Simulation summary

ZnY4Te3 (No. 65) by DFT (r2SCAN) -> a-axis resistivity at 300 K 37 μΩ-cm, ρb(300 K) 39 μΩ-cm, ρ (I ∥ c) at 300 K 51 μΩ-cm
Hf (No. 194) by DFT (r2SCAN) -> a-axis resistivity at 300 K 46 μΩ-cm, ρ (I ∥ c) at 300 K 76 μΩ-cm; vs expt.: Hf (hexagonal, P63/mmc): resistivity = 32 μΩ cm (single crystal, in the basal plane, 273 K), resistivity = 32.7 μΩ cm (single crystal, along c, 273 K)
tetragonal MoB by DFT (r2SCAN) -> a-axis resistivity at 300 K 12 μΩ-cm, ρ (I ∥ c) at 300 K 17 μΩ-cm; vs expt.: resistivity = 45 μΩ cm (α, tetragonal)
ScRhIrSi2 (I-4m2) by DFT (r2SCAN) -> a-axis resistivity at 300 K 27 μΩ-cm, ρ (I ∥ c) at 300 K 13 μΩ-cm
Ta3MnRu4 (Pmmm) by DFT-PBEsol -> a-axis resistivity at 300 K 37 μΩ-cm, ρb(300 K) 43 μΩ-cm, ρ (I ∥ c) at 300 K 200 μΩ-cm
CuSr2O4 (No. 139) by DFT (r2SCAN) -> a-axis resistivity at 300 K 22 μΩ-cm, ρ (I ∥ c) at 300 K 620 μΩ-cm
AlGa6Y2 (No. 164) by DFT (r2SCAN) -> a-axis resistivity at 300 K 20 μΩ-cm, ρ (I ∥ c) at 300 K 31 μΩ-cm
Sc4AgGa3 (P4/mmm) by DFT (r2SCAN) -> a-axis resistivity at 300 K 50 μΩ-cm, ρ (I ∥ c) at 300 K 46 μΩ-cm
LaRu2GeN (Cmcm) by DFT (r2SCAN) -> a-axis resistivity at 300 K 60 μΩ-cm, ρb(300 K) 31 μΩ-cm, ρ (I ∥ c) at 300 K 32 μΩ-cm
Sn4Pt2Pd (No. 166) by PBEsol with spin–orbit coupling -> a-axis resistivity at 300 K 9.9 μΩ-cm, ρ (I ∥ c) at 300 K 28 μΩ-cm
AlPtZr (No. 190) by DFT (r2SCAN) -> a-axis resistivity at 300 K 600 μΩ-cm, ρ (I ∥ c) at 300 K 91 μΩ-cm
Mo5As4 (I4/m) by DFT (r2SCAN) -> a-axis resistivity at 300 K 83 μΩ-cm, ρ (I ∥ c) at 300 K 24 μΩ-cm
LaCuIn (P-62m) by DFT (r2SCAN) -> a-axis resistivity at 300 K 93 μΩ-cm, ρ (I ∥ c) at 300 K 54 μΩ-cm
RhThSi3 (No. 107) by PBEsol with spin–orbit coupling -> a-axis resistivity at 300 K 23 μΩ-cm, ρ (I ∥ c) at 300 K 50 μΩ-cm
IrSrGe3 (No. 107) by DFT (r2SCAN) -> a-axis resistivity at 300 K 33 μΩ-cm, ρ (I ∥ c) at 300 K 22 μΩ-cm
In2PtSr (No. 63) by DFT (r2SCAN) -> a-axis resistivity at 300 K 21 μΩ-cm, ρb(300 K) 35 μΩ-cm, ρ (I ∥ c) at 300 K 16 μΩ-cm
TiHfN2 (No. 166) by PBEsol with spin–orbit coupling -> a-axis resistivity at 300 K 17 μΩ-cm, ρ (I ∥ c) at 300 K 19 μΩ-cm
alpha-V2C by DFT (r2SCAN) -> a-axis resistivity at 300 K 45 μΩ-cm, ρb(300 K) 74 μΩ-cm, ρ (I ∥ c) at 300 K 41 μΩ-cm
PdHfAs (No. 189) by PBEsol with spin–orbit coupling -> a-axis resistivity at 300 K 110 μΩ-cm, ρ (I ∥ c) at 300 K 76 μΩ-cm
HoTe3 (Cmcm) by DFT (r2SCAN) -> a-axis resistivity at 300 K 21 μΩ-cm, ρb(300 K) 4100 μΩ-cm, ρ (I ∥ c) at 300 K 19 μΩ-cm
ZnTi2N MAX phase by DFT (r2SCAN) -> a-axis resistivity at 300 K 28 μΩ-cm, ρ (I ∥ c) at 300 K 62 μΩ-cm
Hf2S (No. 164) by DFT (r2SCAN) -> a-axis resistivity at 300 K 30 μΩ-cm, ρ (I ∥ c) at 300 K 15 μΩ-cm
Cu2Y2Te (No. 187) by PBEsol with spin–orbit coupling -> a-axis resistivity at 300 K 34 μΩ-cm, ρ (I ∥ c) at 300 K 98 μΩ-cm
Ti6Ge5 (No. 72) by DFT (r2SCAN) -> a-axis resistivity at 300 K 240 μΩ-cm, ρb(300 K) 510 μΩ-cm, ρ (I ∥ c) at 300 K 89 μΩ-cm